Within r2SCAN, Y2Zn2Sn [Cmmm] is found to have an Y 4d partial density of states at the Fermi level per eV per Y atom of 1.19, a Zn 3d partial density of states at the Fermi level per eV per Zn atom of 0.019, a Sn 5s partial density of states at the Fermi level per eV per Sn atom of 0.016 and a Sn 5p partial density of states at the Fermi level per eV per Sn atom of 0.32.
Within r2SCAN, TmNiGa2 [Cmcm] is found to have a Tm 5d partial density of states at the Fermi level per eV per Tm atom of 0.52, a Ni 3d partial density of states at the Fermi level per eV per Ni atom of 0.29, a Ga 4s partial density of states at the Fermi level per eV per Ga atom of 0.021 and a Ga 4p partial density of states at the Fermi level per eV per Ga atom of 0.22.
Mg4NiCu [P6222] was studied in r2SCAN, where its Ni 3d partial density of states at the Fermi level per eV per Ni atom equals 0.49 and its Cu 3d partial density of states at the Fermi level per eV per Cu atom equals 0.052.
Cr5Te2Se6 [C2/m] was studied in r2SCAN, where its Cr 3d partial density of states at the Fermi level per eV per Cr atom equals 0.19, its Te 5s partial density of states at the Fermi level per eV per Te atom equals 0.011, its Te 5p partial density of states at the Fermi level per eV per Te atom equals 0.31 and its Se 4p partial density of states at the Fermi level per eV per Se atom equals 0.18.
Within r2SCAN+rVV10, CaBiAuSe3 [P21/m] is found to have a Ca 3d partial density of states at the Fermi level per eV per Ca atom of 0.014, a Bi 6s partial density of states at the Fermi level per eV per Bi atom of 0.001, a Bi 6p partial density of states at the Fermi level per eV per Bi atom of 0.007, an Au 5d partial density of states at the Fermi level per eV per Au atom of 0.085 and a Se 4p partial density of states at the Fermi level per eV per Se atom of 0.066.
Within r2SCAN+rVV10, BaAg2TeSe4 [I222] is found to have an Ag 4d partial density of states at the Fermi level per eV per Ag atom of 0.003, a Ba 5d partial density of states at the Fermi level per eV per Ba atom of 0.004, a Te 5s partial density of states at the Fermi level per eV per Te atom of 0.00, a Te 5p partial density of states at the Fermi level per eV per Te atom of 0.038 and a Se 4p partial density of states at the Fermi level per eV per Se atom of 0.015.
Within r2SCAN, Sr2Ag3Zn4Al [P-4m2] is found to have a Sr 4d partial density of states at the Fermi level per eV per Sr atom of 0.86, an Ag 4d partial density of states at the Fermi level per eV per Ag atom of 0.047, a Zn 3d partial density of states at the Fermi level per eV per Zn atom of 0.007 and an Al 3p partial density of states at the Fermi level per eV per Al atom of 0.74.
Within r2SCAN, MnRu3Al4 [I4/mmm] is found to have a Mn 3d partial density of states at the Fermi level per eV per Mn atom of 0.23, a Ru 4d partial density of states at the Fermi level per eV per Ru atom of 0.42 and an Al 3p partial density of states at the Fermi level per eV per Al atom of 0.14.
Y3Cu11Si4 [P63/mmc] was studied in r2SCAN, where its Y 4d partial density of states at the Fermi level per eV per Y atom equals 0.64, its Cu 3d partial density of states at the Fermi level per eV per Cu atom equals 0.079 and its Si 3p partial density of states at the Fermi level per eV per Si atom equals 0.30.
La4RhIrAu2 [P2/m] was studied in r2SCAN, where its La 5d partial density of states at the Fermi level per eV per La atom equals 0.52, its La 4f partial density of states at the Fermi level per eV per La atom equals 0.058, its Rh 4d partial density of states at the Fermi level per eV per Rh atom equals 0.079, its Ir 5d partial density of states at the Fermi level per eV per Ir atom equals 0.081 and its Au 5d partial density of states at the Fermi level per eV per Au atom equals 0.028.
Within r2SCAN, Yb3YS6 [P21/m] is found to have an Yb 5d partial density of states at the Fermi level per eV per Yb atom of 0.033, an Yb 4f partial density of states at the Fermi level per eV per Yb atom of 1.37, an Y 4d partial density of states at the Fermi level per eV per Y atom of 0.025 and a S 3p partial density of states at the Fermi level per eV per S atom of 0.19.
LaAu4Ge [Cmcm] was studied in r2SCAN, where its La 5d partial density of states at the Fermi level per eV per La atom equals 0.44, its La 4f partial density of states at the Fermi level per eV per La atom equals 0.079, its Au 5d partial density of states at the Fermi level per eV per Au atom equals 0.077, its Ge 4s partial density of states at the Fermi level per eV per Ge atom equals 0.049 and its Ge 4p partial density of states at the Fermi level per eV per Ge atom equals 0.41.